Cmcm LaRh(010) on R-3m Ba2NF(10-14)
functional: r2SCAN+rVV10
remark: this method failed a lab check: work of separation
work of separation: 1.26 J/m²

Ba2RhNbO6 (space group P63/mmc, no. 194), temperature: 600 K
functional: r²SCAN
lattice thermal conductivity within one 100 nm grain (a): 2.1 W/(m K)
lattice thermal conductivity within one 100 nm grain (b): 2.1 W/(m K)
lattice thermal conductivity within one 100 nm grain (c): 2.2 W/(m K)